Simulation summary

Compound & Symmetry & Case & Method & Remark & Result \\
\hline
AgPdNpO₆ & C2/c, #15 & - & r²SCAN & - & DOS at E_F with SOC 0.30 per eV per atom \\
BaP₂ & P2₁/c, #14 & n-type carriers & r2SCAN+SOC & The undoped crystal's own electrons and holes change the coefficient by 10 μV/K or more up to 10¹⁹ per cm³ at 900 K, and the second set's often at heavier doping and lower temperature too. Those values hang on the gap, and on giving electrons and holes the same relaxation time. r2SCAN usually makes a gap too narrow. HSE06 gives these bands a gap of 1.12 eV & thermoelectric power at 600 K and a carrier density of 1e+18 cm⁻³ -518 μV K⁻¹; thermoelectric power at 600 K and a carrier density of 1e+19 cm⁻³ -324 μV K⁻¹; thermoelectric power at 600 K and a carrier density of 1e+20 cm⁻³ -149 μV K⁻¹; thermoelectric power at 600 K and a carrier density of 1e+21 cm⁻³ -73 μV K⁻¹ \\
IrPtSn₄ & P4/mmm, #123 & -0.8% biaxial strain in the (001) plane & r²SCAN & - & energy relative to the unstrained structure 0.720 meV atom⁻¹; mean in-plane stress σ_∥ (positive = tensile) -0.922 GPa \\
Ag₃In & Pmm2, #25 & - & r²SCAN & - & L* value 91; a* (CIELAB colour) -1; b* value 6; chroma in the CIE L*a*b* colour space 6 \\
ZrCuAl₂ & P4/mmm, #123 & - & PBEsol & - & volume 16.0 Å³ per atom \\
ZrRuRhGa & F-43m & - & BEEF-vdW & - & lowest q = 0 optical phonon frequency ν_opt (minus sign if imaginary) 176.2 1/cm \\
Ca₅C₂Se & Cm, #8 & - & r²SCAN & - & ⟨V_Bader⟩(Ca) 29.8 Å^3; ⟨V_Bader⟩(C) 18.4 Å^3; ⟨V_Bader⟩(Se) 37.6 Å^3 \\
ZnMoO₄ & P1̄, #2 & - & r²SCAN & - & electron effective mass in a direction tilted 10 degrees from the a axis 3.4 mₑ; effective electron mass at 28° to the ab-plane normal 4.8 mₑ; effective mass of electrons at an angle of 28° to the crystallographic b axis 16 mₑ \\
B2 FeRh & - & - & r²SCAN & - & averaged Fe self-IFC 149 N/m; averaged Rh self-IFC 161 N/m \\
BiScTe3 & P21/m & - & r2SCAN+rVV10 & - & volume 33.1 Å³ per atom \\
Ga₆P₂AsSb₃ & P3m1, #156 & neutral vacant Ga site (next to 3 As and 1 Sb), 36-atom cell & r²SCAN & - & average outward displacement of the defect's nearest neighbors -0.186 angstrom; maximum atomic displacement in the host lattice 0.391 angstrom \\
Zr₃BS₂ & C2/m, #12 & - & r²SCAN & - & calculated band gap E_g 0.00 eV \\
interface of PbHfO₃ with LaYO₃, (001) orientation, at the in-plane lattice constant of LaIn₀.₇₅Y₀.₂₅O₃ & - & - & a dielectric-dependent hybrid+SOC & - & hole barrier from PbHfO₃ into LaYO₃ 0.723 eV; calculated bandgap of PbHfO₃ 3.096 eV; calculated bandgap of LaYO₃ 6.886 eV \\
Y2Al2GeSi & Amm2 & - & r²SCAN & - & maximum ρλ over the transport axes 32.6 ×10⁻¹⁶ Ω m² \\
La₃Pt₈Bi & R3m, #160 & - & r²SCAN & - & N_5d(E_F) of La in states/(eV·La atom) 0.35; N_4f(E_F) of La in states/(eV·La atom) 0.062; N_5d(E_F) of Pt in states/(eV·Pt atom) 0.33; N_6s(E_F) of Bi in states/(eV·Bi atom) 0.030; N_6p(E_F) of Bi in states/(eV·Bi atom) 0.71 \\
Nb2Ga5 & P4/mbm & - & r²SCAN & - & optical absorption per unit volume of a small spherical particle in water between 400 and 700 nm 12 μm²/μm³; optical absorption per unit volume of a small spherical particle in water between 700 and 1350 nm 3.9 μm²/μm³ \\
Zn₆S₅Te & Cm, #8 & - & PBEsol & - & lowest q = 0 optical phonon frequency ν_opt (minus sign if imaginary) 44.88 1/cm \\
Ba2Pd6GaAs & R-3m & (11-20) surface, 9.9 Å film & HISS & - & E_vac − E_F 3.78 eV \\
MgFeVO4 & P41 & - & r2SCAN+U shifted to the HSE06 gap & - & calculated absorption onset relative to the band gap 0.10 eV; lowest photon energy with direct absorption coefficient α_dir ≥ 10 μm⁻¹ 2.23 eV; α_direct at λ = 589 nm 1.7 per μm; limiting efficiency of a 0.5-micrometre-thick solar cell based on the direct absorption spectrum 20.1 % \\
ordered GaSb₀.₂₅As₀.₇₅ & P4̄3m, #215 & - & r2SCAN+SOC & The undoped crystal's own electrons and holes change the coefficient by 10 μV/K or more up to 10¹⁸ per cm³ at 600 K and up to 10¹⁹ at 900 K, and the second set's often at heavier doping and lower temperature too. Those values, of which some even have their sign reversed, hang on the gap, and on giving electrons and holes the same relaxation time. r2SCAN usually makes a gap too narrow. HSE06 gives these bands a gap of 0.69 eV & undoped electrical conductivity over relaxation time at 300 K 0.0012 ×10¹⁸ per Ω m s; undoped electrical conductivity over relaxation time at 600 K 0.084 ×10¹⁸ per Ω m s; undoped electrical conductivity over relaxation time at 900 K 0.43 ×10¹⁸ per Ω m s \\
BaBeSiO₄ & Cm, #8 & - & HSE06+BSE & - & E_B of the lowest-lying direct exciton 0.706 eV; RI at 589 nm (incl. excitons) 1.785 \\
Fm3̄m Cu(111) on top of Cmcm Ca₃VN₃(010) & - & - & r2SCAN+rVV10 with HSE06 band edges & this method failed a lab check: a barrier's change between two metals on one substrate & Schottky barrier to the conduction band 1.21 eV; Schottky barrier to the valence band 0.70 eV \\
MgRh2Ga5 & Immm & - & r²SCAN & - & modulus of rigidity 34.9 GPa; tensile modulus 93.0 GPa; Poisson's ratio (μ) 0.33; D_calc 7.57 g/cm3; bulk modulus (K) 76.1 GPa; A^U 2.0 \\
AgCd₂GaSe₂S₂ & Pm, #6 & - & r2SCAN+rVV10 & - & mean Bader charge on silver atoms 0.37 e; mean Bader charge on cadmium atoms 0.87 e; mean Bader charge on gallium atoms 1.17 e; mean Bader charge on selenium atoms -0.74 e; mean Bader charge on sulfur atoms -0.89 e \\
Sc₅MgZn₆ & Immm, #71 & - & r²SCAN & - & plasma frequency along the a axis 3.7 eV; b-axis plasma energy 2.8 eV; ω_p (E ∥ c) 3.8 eV \\
LaNiSi & P213 & - & r²SCAN & - & size of the Ni NMR quadrupolar coupling C_Q 8.84 MHz; highest ν_NQR(Ni) 4.42 MHz; electric field gradient V_zz at Si 2.57 ×10²¹ V/m²; EFG asymmetry parameter η at the Si site 0.00 \\
Pd8AuIn2 & C2/m & (001) surface, 12.1 Å film & HSE06 & - & E_vac − E_F 4.40 eV \\
MgZrSn & Pnma, #62 & - & r²SCAN & - & electric field gradient V_zz at Mg -0.31 ×10²¹ V/m²; EFG asymmetry parameter η at the Mg site 0.80; size of the Mg NMR quadrupolar coupling C_Q 1.48 MHz; highest ν_NQR(Mg) 0.404 MHz; electric field gradient V_zz at Zr -1.28 ×10²¹ V/m²; EFG asymmetry parameter η at the Zr site 0.64 \\
Li₃PuO₄ & I4/mmm, #139 & - & SevenNet-0 (machine-learned potential) & - & B_0 100 GPa \\
BaCuPd₂F₈ & P1̄, #2 & - & r2SCAN and HSE06 & - & optical permittivity ε_opt 2.69; vibrational part of the static dielectric constant 3.75; optical index n 1.64; linear birefringence 0.133; sub-gap reflectivity R 0.059; electronic polarisability 15.3 Å³ per formula unit \\
(NH₄)₆Rb₃Mg₇Ru₂F₂₇ & R3̄, #148 & - & HSE06 & - & calculated direct gap E_g^dir 4.17 eV; calculated fundamental gap including spin–orbit effects 4.03 eV; D_calc 3.34 g/cm3; energy above the lowest-energy combination of other phases 58 meV atom⁻¹ \\
Rb₃Tl₂Br₅ & C2/m, #12 & - & r2SCAN+rVV10 & - & calculated band gap E_g 3.68 eV \\